Simulation summary

Q: What does DFT-r2SCAN give for AgPdInF$_6$ (silver palladium indium fluoride) in P4$_2$nm?
A: The convex hull distance ΔE$_{hull}$ is 41 meV per atom, the atomization energy per atom is 3.57 eV atom⁻¹ and the density is 5.41 g cm⁻³.

Q: What does r²SCAN+rVV10 give for Hg$_2$SnSe$_4$ (mercury tin selenide) in I$\bar{4}$?
A: The convex hull distance ΔE$_{hull}$ is 12 meV per atom, the atomization energy per atom is 2.57 eV atom⁻¹, the density is 7.05 g cm⁻³ and the formation energy per atom including spin-orbit coupling is -0.329 eV atom⁻¹.
In experiments on it, the density is 7.13 g/cm³ (thiogallate (defect chalcopyrite), calculated from lattice parameters, X-ray).

Task: estimate the r²SCAN+rVV10 result for Rb3La2SmTe6 in C2/m (remark: 4f levels left out).
Answer: convex hull distance ΔE$_{hull}$ 2 meV per atom and density 5.07 g cm⁻³

Q: What does r²SCAN+U give for strontium cobaltite in C222$_1$?
A: The convex hull distance ΔE$_{hull}$ is 39 meV per atom and the density is 5.66 g cm⁻³.
Experiment gives SrCoO3 (perovskite, Pm-3m) a density of 5.605 g/cm³ (from unit-cell volume).

Task: estimate the DFT-r2SCAN result for Ag2BeSiO4 in Pca21.
Answer: convex hull distance ΔE$_{hull}$ 26 meV per atom, atomization energy per atom 5.11 eV atom⁻¹ and density 5.92 g cm⁻³

Task: estimate the DFT-r2SCAN result for Rb$_3$Dy$_2$TmO$_6$ (rubidium dysprosium thulium oxide) in C2/m (remark: 4f levels left out).
Answer: convex hull distance ΔE$_{hull}$ 2 meV per atom and density 6.97 g cm⁻³

Task: estimate the r²SCAN+rVV10 result for CsSbPo$_2$ in P2$_1$/c.
Answer: convex hull distance ΔE$_{hull}$ 20 meV per atom, atomization energy per atom 2.62 eV atom⁻¹, density 6.45 g cm⁻³ and formation energy per atom including spin-orbit coupling -0.458 eV atom⁻¹

Q: What does r²SCAN+rVV10 give for Bi$_2$O$_2$ICl in P4mm?
A: The convex hull distance ΔE$_{hull}$ is 12 meV per atom, the atomization energy per atom is 3.55 eV atom⁻¹, the density is 7.86 g cm⁻³ and the formation energy per atom including spin-orbit coupling is -1.132 eV atom⁻¹.

Task: estimate the DFT-r2SCAN result for GaGe4V20S40 in I-4.
Answer: convex hull distance ΔE$_{hull}$ 3 meV per atom, atomization energy per atom 4.60 eV atom⁻¹ and density 3.79 g cm⁻³

Task: estimate the r²SCAN+rVV10 result for Sr$_2$CaAsN in P4/mmm.
Answer: convex hull distance ΔE$_{hull}$ 34 meV per atom, atomization energy per atom 3.96 eV atom⁻¹ and density 4.14 g cm⁻³

Task: estimate the r²SCAN+rVV10 result for ZnIn$_2$Se$_2$S$_2$ in C2.
Answer: convex hull distance ΔE$_{hull}$ 20 meV per atom, atomization energy per atom 3.42 eV atom⁻¹ and density 4.86 g cm⁻³

Q: What does DFT-r2SCAN give for NaAgCu$_2$Cl$_4$ (sodium silver copper chloride) in I$\bar{4}$2m?
A: The convex hull distance ΔE$_{hull}$ is 76 meV per atom, the atomization energy per atom is 3.03 eV atom⁻¹ and the density is 3.60 g cm⁻³.

Task: estimate the r²SCAN+rVV10 result for KNa3Al4Se6 in C2/m.
Answer: convex hull distance ΔE$_{hull}$ 14 meV per atom, atomization energy per atom 3.67 eV atom⁻¹ and density 3.31 g cm⁻³

Task: estimate the DFT-r2SCAN result for TlPu(AsO$_4$)$_2$ in C2/m.
Answer: convex hull distance ΔE$_{hull}$ 77 meV per atom, atomization energy per atom 4.56 eV atom⁻¹, density 5.72 g cm⁻³ and formation energy per atom including spin-orbit coupling -1.757 eV atom⁻¹

Task: estimate the r²SCAN+rVV10 result for ZrTe$_6$Cl$_6$ in Pbcm.
Answer: convex hull distance ΔE$_{hull}$ 0.0 meV per atom, atomization energy per atom 3.23 eV atom⁻¹, density 4.50 g cm⁻³ and formation energy per atom including spin-orbit coupling -1.007 eV atom⁻¹

Task: estimate the DFT-r2SCAN result for LaAg(SeO$_4$)$_2$ in P$\bar{1}$.
Answer: convex hull distance ΔE$_{hull}$ 0.0 meV per atom, atomization energy per atom 4.28 eV atom⁻¹ and density 5.03 g cm⁻³

Task: estimate the r²SCAN+rVV10 result for Li$_2$BeI$_4$ (lithium beryllium iodide) in I$\bar{4}$2m.
Answer: convex hull distance ΔE$_{hull}$ 25 meV per atom, atomization energy per atom 2.88 eV atom⁻¹, density 3.74 g cm⁻³ and formation energy per atom including spin-orbit coupling -1.016 eV atom⁻¹

Q: What does DFT-r2SCAN give for SnGeF6 in C2/m?
A: The convex hull distance ΔE$_{hull}$ is 38 meV per atom, the atomization energy per atom is 4.10 eV atom⁻¹, the density is 4.80 g cm⁻³ and the formation energy per atom including spin-orbit coupling is -2.539 eV atom⁻¹.

Task: estimate the r²SCAN+rVV10 result for RbInZrBr$_6$ (rubidium indium zirconium bromide) in P$\bar{3}$1c.
Answer: convex hull distance ΔE$_{hull}$ 65 meV per atom, atomization energy per atom 3.53 eV atom⁻¹ and density 3.78 g cm⁻³

Q: What does r²SCAN+rVV10 give for CsRbCa$_2$P$_2$ (cesium rubidium calcium phosphide) in P4mm?
A: The convex hull distance ΔE$_{hull}$ is 4 meV per atom, the atomization energy per atom is 3.18 eV atom⁻¹ and the density is 3.00 g cm⁻³.

Q: What does r²SCAN+rVV10 give for HgCdTe$_2$ (mercury cadmium telluride) in Pmn2$_1$?
A: The convex hull distance ΔE$_{hull}$ is 9 meV per atom, the atomization energy per atom is 2.10 eV atom⁻¹, the density is 6.80 g cm⁻³ and the formation energy per atom including spin-orbit coupling is -0.334 eV atom⁻¹.

Task: estimate the DFT-r2SCAN result for Cs$_2$MoC$_2$O$_4$S$_5$ in Pna2$_1$.
Answer: convex hull distance ΔE$_{hull}$ 110 meV per atom, atomization energy per atom 4.58 eV atom⁻¹ and density 3.15 g cm⁻³

Q: What does r²SCAN+rVV10 give for KAgBaCl$_4$ (potassium silver barium chloride) in P2$_1$/m?
A: The convex hull distance ΔE$_{hull}$ is 77 meV per atom, the atomization energy per atom is 3.72 eV atom⁻¹ and the density is 3.52 g cm⁻³.

Task: estimate the r²SCAN+U result for KNa2Ni2O4 in P21/c.
Answer: convex hull distance ΔE$_{hull}$ 12 meV per atom and density 3.55 g cm⁻³